Computed values

| crystal | symmetry | theory | result |
|---|---|---|---|
| L21 Fe$_2$VSn | - | MACE-MPA-0 (a learned potential that was trained on PBE), at its own relaxed structure and not DFT's | unit cell volume (16 atoms) 212.5 Å³; volume per atom 13.28 Å³ |
| La$_2$NiPd | #38 | r²SCAN | cell volume V 194.1 Å³; number of atoms in the cell 8 |
| Ge-II | - | r²SCAN | volume of the unit cell 74.90 Å³; number of atoms in the cell 4; volume per atom 18.73 Å³ |
| RbUTe$_2$Cl | #11 | r2SCAN+rVV10 | unit-cell volume (10 atoms) 376.9 Å³; volume per atom 37.69 Å³ |
| Ag$_2$CoCl$_4$ | #121 | r2SCAN+U+rVV10 | unit cell volume (14 atoms) 338.8 Å³ |
| Ca$_2$Ag$_4$Zn$_5$ | #69 | r²SCAN | conventional cell volume (Z = 4) 858.4 Å³; volume per atom 19.51 Å³ |
| Th14SbAs6O7N7 | P3 | r2SCAN+rVV10 | unit cell volume 700.7 Å³; number of formula units Z 1; volume per atom 20.02 Å³ |
| Pd$_9$AlIn$_2$ | #71 | r2SCAN+rVV10 | unit cell volume 367.5 Å³; number of formula units Z 2 |